DFT results

1. ordered Mg<sub>0.5</sub>Hg<sub>0.5</sub>S in #115, -1% biaxial strain in the (001) plane: PET-OMat-S (machine-learned potential) direction-averaged lattice contribution to the thermal conductivity at 300 K 2.583 W m⁻¹ K⁻¹, in-plane (⊥ c) lattice thermal conductivity at 300 K 3.196 W m⁻¹ K⁻¹, phonon thermal conductivity along the c-axis at 300 K 1.357 W m⁻¹ K⁻¹, orientation-averaged phonon thermal conductivity at 300 K for isotopically pure material 2.619 W m⁻¹ K⁻¹